Calculated properties

Calculations on In₁₅WSe₁₆S₈ (space group P1, triclinic) with r²SCAN+rVV10 yield a cell volume (40 atoms) of 1294 Å³.
Calculations on BaSc₂Zn₂ (space group Cmmm, orthorhombic) with r²SCAN+SOC yield a cell volume V (Z = 2) of 270.2 Å³.
Calculations on Sn₄Se₃Te (space group Cmmm, orthorhombic) with DFT-HSE06 yield a conventional cell volume (16 atoms) of 454.0 Å³.
With DFT-r2SCAN, we obtain for Lu₃GaZr₂F₂₀ (space group P1, triclinic) a unit cell volume (Z = 1) of 413.9 Å³.
With SCAN+rVV10, we obtain for Hf3Pd (space group Pm-3n) a volume of the conventional unit cell of 151.7 Å³, a number of atoms in the cell of 8 and a volume per atom of 18.96 Å³.
With DFT-r2SCAN, we obtain for Y₂Cu₂Ag (space group Cmmm, orthorhombic) a unit cell volume (Z = 2) of 203.7 Å³.
With DFT-HSE06, we obtain for cubic KTO a unit-cell volume (5 atoms) of 63.34 Å³.
Calculations on KBiTi₂O₆ (space group Amm2, orthorhombic) with SevenNet-l3i5 (machine-learned potential) yield a volume of the unit cell (20 atoms) of 254.7 Å³.
With vdW-DF-cx, we obtain for BaAuBi (space group F4̄3m, cubic) a unit cell volume of 389.4 Å³, a number of formula units Z of 4 and a volume per atom of 32.45 Å³.
Calculations on FeNi₁₄Zn (space group Amm2, orthorhombic) with DFT-r2SCAN yield a unit cell volume of 343.7 Å³ and a number of formula units Z of 2.
Calculations on MgZn₂Se₂Te (space group Cm, monoclinic) with HISS yield a cell volume of 310.3 Å³, a number of formula units Z of 2 and a volume per atom of 25.86 Å³.
Calculations on YTiAl₄ (space group F4̄3m, cubic) with HISS yield a volume of the unit cell of 429.5 Å³ and a number of formula units Z of 4.
With RPBE, we obtain for Ni2Si (space group Pnma) a unit cell volume (Z = 4) of 135.7 Å³ and a volume per atom of 11.31 Å³.
Calculations on FeCuIr₄Al₈ (space group Pmmm, orthorhombic) with PET-OMat-S (machine-learned potential) yield a cell volume V of 208.3 Å³, a number of atoms in the cell of 14 and a volume per atom of 14.88 Å³.
With DFT-PBE, we obtain for ZrTaC₂ (space group P4/mmm, tetragonal) a unit cell volume (4 atoms) of 48.14 Å³ and a volume per atom of 12.03 Å³.
With PBE+U, we obtain for Cs₂CuBiF₆ (space group P4/mmm, tetragonal) a volume of the conventional unit cell (Z = 1) of 211.6 Å³.
Calculations on Cu12Al3Si4 (space group I-43d) with DFT-r2SCAN yield a unit cell volume of 931.8 Å³ and a number of formula units Z of 4.
Calculations on Li18Cd11Sn9SbHS39 (space group P1) with DFT-r2SCAN yield a cell volume V of 1825 Å³ and a number of formula units Z of 1.
With GFN1-xTB (tight binding), we obtain for PdPtNi₆Si₈ (space group Pm, monoclinic) (remark: doubtful: it relaxed to a cell whose proportions differ from the given one's by over 8%) a unit cell volume (16 atoms) of 231.6 Å³.
With DFT-PBE, we obtain for VNi₂AlO₆ (space group R3, rhombohedral) a unit-cell volume (hexagonal axes, 30 atoms) of 284.2 Å³ and a volume per atom of 9.473 Å³.
Calculations on SrCaZr2O6 (space group P4/mmm) with DFT (LDA) yield a volume of the unit cell of 135.8 Å³ and a number of atoms in the cell of 10.
With DFT-PBEsol, we obtain for Y₂NiAg (space group Amm2, orthorhombic) a unit cell volume (8 atoms) of 172.5 Å³ and a volume per atom of 21.57 Å³.
With DFT-PBE, we obtain for CdHgTe₂ (space group P4̄m2, tetragonal) a cell volume V of 145.2 Å³ and a number of formula units Z of 1.
With MACE-MPA-0 (machine-learned potential), we obtain for RhCo (space group R3̄m, rhombohedral) a unit cell volume (hexagonal axes) of 77.76 Å³, a number of formula units Z of 3 and a volume per atom of 12.96 Å³.
Calculations on alpha-RhBi₂ with r²SCAN+D3(BJ)-ATM yield a unit cell volume of 293.5 Å³, a number of formula units Z of 4 and a volume per atom of 24.46 Å³.
With DFT-PBEsol, we obtain for W₂Co₃ (space group Fdd2, orthorhombic) a unit cell volume of 487.9 Å³ and a number of atoms in the cell of 40.
With MACE-MPA-0+D3(BJ) (machine-learned potential), we obtain for ScGaAl2O6 (space group R3) a unit-cell volume (hexagonal axes, Z = 3) of 288.7 Å³.
With DFT-PBEsol, we obtain for Na2H2ClF3 (space group Pm) a conventional cell volume (8 atoms) of 115.7 Å³ and a volume per atom of 14.47 Å³.
Calculations on Fe₄CoSiB₂ (space group I4/mcm, tetragonal) with DFT-r2SCAN yield a volume of the conventional unit cell of 309.8 Å³ and a number of formula units Z of 4.
With DFT-r2SCAN, we obtain for CaAl₂ZrO₆ (space group R3, rhombohedral) a unit cell volume (hexagonal axes, 30 atoms) of 303.9 Å³.
With r²SCAN+rVV10, we obtain for Y₄SnSb₃ (space group Pm3̄m, cubic) a unit cell volume (8 atoms) of 236.8 Å³.
With r²SCAN+rVV10, we obtain for B₃AsO₆ (space group P2₁2₁2₁, orthorhombic) a conventional cell volume of 514.4 Å³ and a number of formula units Z of 4.